Simulation summary

- a-Al0.59Li0.34Si0.07Ox: r2SCAN with HSE06's shift (remark: a learned potential made the glass) computed Tauc gap 5.648 eV, optical constant n at 633 nm 1.603
- C18H22CoN4O16 (P-1): hybrid DFT (HSE06) computed Eg^dir 2.57 eV
- LaOI on GaS: r2SCAN+rVV10 with HSE06 band edges Ec(LaOI) - Ec(GaS) 1.04 eV
- Mg3VO4 (P2/c): r2SCAN+U electron DOS mass mde 0.38 m0, 300 K effective density of conduction-band states NC 5.8e+18 cm^-3, energy separation to the next conduction band of the same spin 1.05 eV, effective mass (holes) 17 m0, hole density-of-states effective mass 16 m0, valence band effective density of states Nv at 300 K 1.5e+21 cm^-3
- Nd2OSeF2 (P63/m): hybrid DFT (HSE06) electronic dielectric constant 4.28, refraction index 2.07, linear birefringence 0.167, reflectivity below the band gap 0.121, high-frequency polarizability α∞ 13.4 Å³ per formula unit
- Ta2V2C3 (R3m): hybrid DFT (HSE06) volume per atom 10.9 Å^3/atom
- LaEr3S6 (P21/m), at 600 K: DFT (r2SCAN) κph 1.8 W/(m·K), κL (isotopically pure) 1.8 W/(m·K), κL at 100 nm grain size 1.4 W/(m·K), lattice heat diffusivity 1.0 mm²/s, volumetric heat capacity at constant volume 1.73 MJ/(m³ K), anharmonic phonon line width in % of frequency (heat-capacity-weighted average) 3.7
- Cs2TlMoCl6 (Fm-3m): hybrid DFT (HSE06) computed E_gap 3.68 eV
- amorphous La2O3, Pt on La's site: hybrid DFT (HSE06) (remark: this method failed its lab check; a learned potential made the glass) standard deviation over sites of the +1/0 transition level above the valence band edge 0.85 eV, standard deviation over sites of the 0/-1 transition level above the valence band edge 0.13 eV, standard deviation over sites of the -1/-2 transition level above the valence band edge 0.27 eV, standard deviation over sites of the -2/-3 transition level above the valence band edge 0.15 eV, standard deviation over sites of the +1/-1 transition level above the valence band edge 0.45 eV, standard deviation over sites of the -1/-3 transition level above the valence band edge 0.14 eV
- HfAu4 (Pnma): DFT (r2SCAN) single-crystal elastic constant C44 29.2 GPa, single-crystal elastic constant C55 45.4 GPa, single-crystal elastic constant C66 35.9 GPa
- Y2HgO4 (C2/m): hybrid DFT (HSE06) computed E_gap 3.72 eV
- Ni15Cu4Ga (P4/mmm): DFT (r2SCAN) shear modulus G 86 GPa, Young's modulus (Y) 227 GPa
- BaCaO2 (Pnma), N-on-O substitution, site 4c at 0.22 0.25 0.48, in the growth that favours it most: r2SCAN with HSE06 band edges defect formation enthalpy with the Fermi energy at midgap 1.31 eV
- beta-SiB3: DFT (r2SCAN) Fröhlich binding energy for holes 8 meV, large-polaron binding energy for electrons 7 meV
- HfMo2 (P63/mmc): DFT (r2SCAN) unscreened free-carrier plasma energy ħω_p 4.04 eV, minimum unscreened plasma energy over polarizations 3.53 eV, lowest plasmon frequency 20.42 eV, −ε1/ε2 at 633 nm 0.10, solar absorptance at zero transmittance 36 %, VLT (10 nm film) 12 %
- scheelite LuNbO4, electron transport: HSE06 with spin–orbit coupling Seebeck coefficient α for a doping density of 1e+18/cm³ at 300 K -744 uV/K, Seebeck coefficient α for a doping density of 1e+19/cm³ at 300 K -546 uV/K, Seebeck coefficient α for a doping density of 1e+20/cm³ at 300 K -350 uV/K, Seebeck coefficient α for a doping density of 1e+21/cm³ at 300 K -165 uV/K